First-principles data

bismuth selenite (Bi₂(SeO₃)₃) [No. 14], nitrogen replacing oxygen (N_O), 4e site (0.49, 0.03, 0.3)
functional: r2SCAN with HSE06 band edges
(0/+) donor level above the valence band: 0.73 eV
(0/+) donor level below the conduction band: 4.04 eV
(-/0) acceptor level above the valence band: 1.54 eV
(-/0) acceptor level below the conduction band: 3.24 eV

ordered AgIn₀.₅Ga₀.₅Te₂ [No. 82], magnesium replacing gallium (Mg_Ga)
functional: r2SCAN+rVV10 with HSE06 band edges
(-/0) acceptor level above the valence band: 0.04 eV
(-/0) acceptor level below the conduction band: 1.09 eV

zircon-type hafnium silicate, yttrium replacing hafnium paired with a silicon-on-hafnium antisite (Y_Hf–Si_Hf)
functional: HSE06 hybrid DFT
(-/0) acceptor level above the valence band: 1.13 eV
(-/0) acceptor level below the conduction band: 6.11 eV
(2-/-) double acceptor level above the valence band: 5.24 eV
(2-/-) double acceptor level below the conduction band: 2.00 eV
(3-/2-) triple acceptor level above the valence band: 5.85 eV
(3-/2-) triple acceptor level below the conduction band: 1.39 eV

ordered ZnSe₀.₅S₀.₅ [No. 115], interstitial sulfur (Sᵢ)
functional: r2SCAN with HSE06 band edges
(0/+) donor level above the valence band: 0.53 eV
(2-/0) transition level above the valence band: 2.68 eV
(2-/0) transition level below the conduction band: 0.07 eV

zinc cyanamide (ZnCN₂) [No. 122], interstitial zinc (Znᵢ)
functional: r2SCAN with HSE06 band edges
remark: further charges may be stable
(0/2+) transition level above the valence band: 2.71 eV
(0/2+) transition level below the conduction band: 2.19 eV

AgP₁₅ [No. 2], missing phosphorus atom (v_P), lattice site 2i, frac. coords [0.37, 0.55, 0.63]
functional: r2SCAN+rVV10 with HSE06 band edges
remark: further charges may be stable
(-/+) transition level above the valence band: 0.95 eV
(-/+) transition level below the conduction band: 0.69 eV

BaZn(CO₃)F₂ [No. 176], missing barium atom (v_Ba)
functional: r2SCAN with HSE06 band edges
(2-/-) double acceptor level above the valence band: 1.70 eV
(2-/-) double acceptor level below the conduction band: 5.45 eV

Al2S3 [I41/amd], interstitial H
functional: r2SCAN with HSE06 band edges
(-/+) transition level above the valence band: 2.08 eV
(-/+) transition level below the conduction band: 0.51 eV

Sr₃Al₂As₄ [No. 15], lithium replacing strontium (Li_Sr), 4e site (0, 0.1, 0.25)
functional: DD-RSH-CAM
(-/+) transition level above the valence band: 0.24 eV
(-/+) transition level below the conduction band: 1.67 eV

wurtzite-derived Mg2SbN3 [Cmc21], Mg vacancy
functional: r2SCAN with HSE06 band edges
remark: further charges may be stable
(0/2+) transition level above the valence band: 0.78 eV
(0/2+) transition level below the conduction band: 1.92 eV
(2-/0) transition level above the valence band: 2.46 eV
(2-/0) transition level below the conduction band: 0.24 eV

weberite calcium pyroantimonate, interstitial antimony (Sbᵢ)
functional: DD-RSH-CAM
remark: further charges may be stable
(0/+) donor level above the valence band: 5.41 eV
(0/+) donor level below the conduction band: 0.02 eV

icosahedral boron arsenide (B₆As), tin replacing arsenic (Sn_As)
functional: r2SCAN with HSE06 band edges
remark: further charges may be stable
(-/0) acceptor level above the valence band: 1.27 eV
(-/0) acceptor level below the conduction band: 2.13 eV

scheelite-type strontium chromate, arsenic replacing chromium (As_Cr)
functional: r2SCAN with HSE06 band edges
(-/0) acceptor level above the valence band: 1.66 eV
(-/0) acceptor level below the conduction band: 2.19 eV

ordered Cd₀.₇₅Zn₀.₂₅Te [No. 215], interstitial tellurium (Teᵢ)
functional: r2SCAN+rVV10 with HSE06 band edges
(0/+) donor level above the valence band: 0.34 eV
(0/+) donor level below the conduction band: 1.38 eV

xenotime yttrium phosphate, nickel replacing yttrium (Ni_Y)
functional: HSE06 hybrid DFT
(0/+) donor level above the valence band: 0.03 eV
(0/+) donor level below the conduction band: 7.79 eV
(-/0) acceptor level above the valence band: 0.63 eV
(-/0) acceptor level below the conduction band: 7.20 eV
(2-/-) double acceptor level above the valence band: 5.52 eV
(2-/-) double acceptor level below the conduction band: 2.30 eV

amorphous Al₂SiO₅, gallium replacing aluminum (Ga_Al), mean across sites
functional: HSE06 hybrid DFT
remark: this method failed its lab check; a learned potential made the glass; HSE06 spreads holes too much in silica; the carrier often lies away from the defect
(0/+) donor level above the valence band: 0.49 eV
(0/+) donor level below the conduction band: 5.25 eV

ordered Mg₀.₇₅Zn₀.₂₅Te [No. 215], missing tellurium atom (v_Te)
functional: HSE06 hybrid DFT
(0/2+) transition level above the valence band: 1.50 eV
(0/2+) transition level below the conduction band: 1.32 eV
(-/0) acceptor level above the valence band: 2.56 eV
(-/0) acceptor level below the conduction band: 0.26 eV
(2-/-) double acceptor level above the valence band: 2.61 eV
(2-/-) double acceptor level below the conduction band: 0.21 eV

Nb2S9 [P-1], P on S's site, site 2i at 0.01 0.58 0.79
functional: HSE06 hybrid DFT
remark: further charges may be stable
(-/0) acceptor level above the valence band: 0.77 eV
(-/0) acceptor level below the conduction band: 1.27 eV

Ag₃TaS₄ [No. 215], interstitial silver (Agᵢ)
functional: HSE06 hybrid DFT
(0/+) donor level above the valence band: 2.03 eV
(0/+) donor level below the conduction band: 0.75 eV
(-/0) acceptor level above the valence band: 2.69 eV
(-/0) acceptor level below the conduction band: 0.09 eV

KNd(SO4)2·H2O [P21/c], O vacancy, site 4e at 0.3 0.54 0.53
functional: r2SCAN with HSE06 band edges
remark: 4f levels left out
(2-/0) transition level above the valence band: 5.52 eV
(2-/0) transition level below the conduction band: 2.01 eV

Ga₂AlN₃ [No. 44], missing nitrogen atom (v_N), 4d position, fractional coordinates 0, 0.16, 0.76
functional: DD-RSH-CAM
(-/0) acceptor level above the valence band: 4.07 eV
(-/0) acceptor level below the conduction band: 0.25 eV

4H-SiC [P63mc], B on C's site next to S on C's site
functional: r2SCAN meta-GGA
(0/+) donor level above the valence band: 2.45 eV
(-/0) acceptor level above the valence band: 2.64 eV

α-terbium(III) sulfide, interstitial hydrogen atom (Hᵢ)
functional: HSE06 hybrid DFT
remark: 4f levels left out
(-/+) transition level above the valence band: 1.18 eV
(-/+) transition level below the conduction band: 0.14 eV

Zr5Ti7O24 [Pc], V on Zr's site, site 2a at 0 0.08 0
functional: HSE06 hybrid DFT
(0/+) donor level above the valence band: 2.34 eV
(0/+) donor level below the conduction band: 2.50 eV
(-/0) acceptor level above the valence band: 3.07 eV
(-/0) acceptor level below the conduction band: 1.76 eV
(2-/-) double acceptor level above the valence band: 4.53 eV
(2-/-) double acceptor level below the conduction band: 0.30 eV